Computed values

LaYGa2 (Fm-3m)
functional: r²SCAN
avg. Bader vol. (La): 23.9 Å^3
avg. Bader vol. (Y): 18.0 Å^3
avg. Bader vol. (Ga): 28.6 Å^3